EuGe2-type barium disilicide was studied in PBE, where its cell volume equals 76.86 Å³, its number of formula units Z equals 1 and its volume per atom equals 25.62 Å³.
tetragonal MgCd2HgTe4 (P-42m, No. 111) was studied in HSE06, where its volume of the unit cell equals 279.5 Å³ and its number of atoms in the cell equals 8.
Within PBEsol, monoclinic Mg2Cd2Se3Te (Cm, No. 8) is found to have a volume of the unit cell of 363.9 Å³ and a number of formula units Z of 2.
rhombohedral TlBO3 (R-3c, No. 167) was studied in r²SCANh, where its unit-cell volume (hexagonal axes, 30 atoms) equals 341.7 Å³.